Computed values

With r2SCAN, we obtain for EuSi6 (100) [Cmcm, No. 63] (EuSi6-terminated, with EuSi6 beneath) a specific surface energy of 0.88 J/m².

Calculations on ordered MgTe0.75S0.25 [Pmn21, No. 31] with r2SCAN+rVV10 yield an average Bader volume per Mg atom of 7.3 Å3, an average Bader volume per Te atom of 57.0 Å3 and an average Bader volume per S atom of 42.3 Å3.

Calculations on Co3Pt12Cu [P4/mmm] with r2SCAN yield a distance between the nearest cobalt and platinum atoms of 2.72 Å, a nearest-neighbour Pt–Pt distance of 2.73 Å and a distance between the nearest platinum and copper atoms of 2.74 Å.

Calculations on chromium aluminum carbide (Cr2AlC) [R-3m, No. 166] with r2SCAN yield an abs(C_Q) for Al of 14.5 MHz, a highest NQR transition frequency for Al of 4.36 MHz, an EFG tensor eigenvalue V_zz for C of 0.10 ×10²¹ V/m² and an asymmetry parameter of the electric field gradient at C of 0.00.

Calculations on Ba5Hf4S13 [I4/mmm, No. 139] with r2SCAN+rVV10 and r2SCAN yield an average energy of the polar longitudinal-optic modes of 34 meV.

With r2SCAN, we obtain for NiRuRh [Imm2] a Fermi-level DOS projected onto Ni 3d orbitals (per eV per Ni atom) of 0.94, a Fermi-level DOS projected onto Ru 4d orbitals (per eV per Ru atom) of 1.18 and a Fermi-level DOS projected onto Rh 4d orbitals (per eV per Rh atom) of 0.69.

With r2SCAN, we obtain for Y2CuAu4Al3 [P-4m2, No. 115] an energy width ΔE of the hyperbolic window of 0.00 eV and an average interband ε₂ between 800 and 2500 nm of 38.

With r2SCAN+rVV10 shifted to the HSE06 gap, we obtain for FrYCdS3 [Cmcm] a refractive index n_a at 589 nm of 2.30, a refractive index for 589 nm light polarised parallel to the b-axis of 2.21 and a RI at 589 nm (along c) of 2.33.

With r2SCAN, we obtain for CrPd14Al [P4/mmm, No. 123] a ΔE_hull of 14 meV/atom, a cohesive energy E_c of 4.23 eV atom⁻¹ and a volumetric mass density of 11.04 g/cm3.

With r2SCAN, we obtain for Ba3TiTa4O15 [Pc, No. 7] an EFG tensor eigenvalue V_zz for Ti of 3.99 ×10²¹ V/m², an asymmetry parameter of the electric field gradient at Ti of 0.24, an abs(C_Q) for Ti of 23.8 MHz and a highest NQR transition frequency for Ti of 5.07 MHz.

Calculations on potassium tantalate (KTaO3) [Pm-3m, No. 221] ((110) plane strained biaxially by +1%) with r2SCAN yield an elastic strain energy of 3.055 meV/atom and a mean biaxial stress (tension positive) of 4.070 GPa.

With r2SCAN, we obtain for Mg6Sn3Bi [Cmc21, No. 36] a number of 5s electrons per tin atom in filled states of 1.7, a DOS-weighted average of E − E_F over occupied Sn 5s states of -7.32 eV, a number of 5p electrons per tin atom in filled states of 4.0, a DOS-weighted average of E − E_F over occupied Sn 5p states of -2.16 eV, a number of 6s electrons per bismuth atom in filled states of 1.9 and a DOS-weighted average of E − E_F over occupied Bi 6s states of -10.61 eV.